{"compound": "Mo2RuNi", "space_group": "P4/mmm, #123", "method": "DFT (PBEsol)", "cell volume [Å³]": 54.02, "number of formula units Z": 1}
{"compound": "CsRbO2Cl", "space_group": "Cm, #8", "method": "DFT (PBEsol)", "cell volume (Z = 2) [Å³]": 284.3, "volume per atom [Å³]": 28.43}
{"compound": "DyCoSn", "space_group": "Pnma, #62", "method": "DFT (r2SCAN)", "cell volume (Z = 4) [Å³]": 250.3}
{"compound": "alpha-germanium monosulfide", "method": "DFT (LDA)", "cell volume [Å³]": 152.9, "number of atoms in the cell": 8, "volume per atom [Å³]": 19.12}
{"compound": "TiAgAl2", "space_group": "P3m1, #156", "method": "DFT (LDA)", "cell volume (Z = 1) [Å³]": 63.02}
{"compound": "BaGeSi3O9", "space_group": "P-6c2, #188", "method": "DFT (r2SCAN)", "cell volume (Z = 2) [Å³]": 360.9}
{"compound": "Na2SnS2F2", "space_group": "R-3m", "method": "DFT (r2SCAN)", "cell volume (hexagonal axes, Z = 3) [Å³]": 409.5, "volume per atom [Å³]": 19.50}
{"compound": "YSc2InC", "space_group": "P4/mmm", "method": "DFT (r2SCAN)", "cell volume (Z = 1) [Å³]": 102.3}
{"compound": "Rb2MnFeC6N6", "space_group": "Fm-3m, #225", "method": "DFT (PBEsol)", "cell volume [Å³]": 967.9, "number of formula units Z": 4}
{"compound": "cuprite (copper(I) oxide)", "method": "hybrid DFT (HSE06)", "cell volume [Å³]": 78.48, "number of atoms in the cell": 6}
{"compound": "Zr3Ir2PdZnIn2", "space_group": "Amm2, #38", "method": "DFT (PBEsol)", "cell volume [Å³]": 324.9, "number of formula units Z": 2}
{"compound": "Pt2Ag3", "space_group": "I4/mmm, #139", "method": "HSEsol", "cell volume (10 atoms) [Å³]": 158.2}
{"compound": "Ni", "space_group": "Fm-3m", "method": "DFT (r2SCAN)", "cell volume (4 atoms) [Å³]": 42.19, "volume per atom [Å³]": 10.55}
{"compound": "nickel metavanadate", "space_group": "C2/m, #12", "method": "r²SCAN+U+rVV10", "cell volume [Å³]": 191.9, "number of formula units Z": 2}
{"compound": "Ti2AlC MAX phase", "space_group": "P63/mmc", "method": "DFT (r2SCAN)", "cell volume [Å³]": 110.8, "number of atoms in the cell": 8}
{"compound": "potassium cadmium trichloride", "space_group": "Pm-3m, #221", "method": "DFT (PBE)", "cell volume [Å³]": 145.5, "number of formula units Z": 1}